Simulation summary

DFT (r2SCAN) gives AgGaCr4S8 in F-43m (at 600 K) a phonon frequency below which 50% of the heat is carried for a grain size of 100 nm of 60 1/cm and a phonon frequency below which 90% of the heat is carried for a grain size of 100 nm of 173 1/cm.
r2SCAN+U predicts that O<sub>9</sub>P<sub>2</sub>SrV<sub>2</sub> in Pnma, no. 62 (300 K) has a phonon frequency below which 50% of the heat is carried for a grain size of 100 nm of 81 1/cm and a phonon frequency below which 90% of the heat is carried for a grain size of 100 nm of 343 1/cm.
DFT (r2SCAN) gives BaK<sub>2</sub>O<sub>7</sub>Ta<sub>2</sub> in I4/mmm, no. 139 (300 K) a phonon frequency below which 50% of the heat is carried for a grain size of 100 nm of 108 1/cm and a phonon frequency below which 90% of the heat is carried for a grain size of 100 nm of 345 1/cm.
DFT (r2SCAN) gives La2MnZrS6 in P21/c (at 600 K) a phonon frequency below which 50% of the heat is carried for a grain size of 100 nm of 46 1/cm and a phonon frequency below which 90% of the heat is carried for a grain size of 100 nm of 147 1/cm.
DFT (r2SCAN) gives Rb2Zr(IO3)6 in R-3 (at 600 K) a phonon frequency below which 50% of the heat is carried for a grain size of 100 nm of 37 1/cm and a phonon frequency below which 90% of the heat is carried for a grain size of 100 nm of 322 1/cm.
r2SCAN+U gives FeO<sub>6</sub>TeY in P-31c, no. 163 (300 K) a phonon frequency below which 50% of the heat is carried for a grain size of 100 nm of 89 1/cm and a phonon frequency below which 90% of the heat is carried for a grain size of 100 nm of 225 1/cm.
DFT (r2SCAN) predicts that AlK<sub>2</sub>NaO<sub>3</sub> in Cmme, no. 67 (600 K) has a phonon frequency below which 50% of the heat is carried for a grain size of 100 nm of 93 1/cm and a phonon frequency below which 90% of the heat is carried for a grain size of 100 nm of 432 1/cm.
r2SCAN+rVV10 predicts that O<sub>4</sub>Sb<sub>2</sub>Sr in C2/m, no. 12 (300 K) has a phonon frequency below which 50% of the heat is carried for a grain size of 100 nm of 59 1/cm and a phonon frequency below which 90% of the heat is carried for a grain size of 100 nm of 383 1/cm.
DFT (r2SCAN) gives wurtzite GaP in P63mc (at 300 K) a phonon frequency below which 50% of the heat is carried for a grain size of 100 nm of 100 1/cm and a phonon frequency below which 90% of the heat is carried for a grain size of 100 nm of 180 1/cm.
DFT (r2SCAN) predicts that GeMg<sub>4</sub>Si in P4/mmm, no. 123 (600 K) has a phonon frequency below which 50% of the heat is carried for a grain size of 100 nm of 110 1/cm and a phonon frequency below which 90% of the heat is carried for a grain size of 100 nm of 228 1/cm.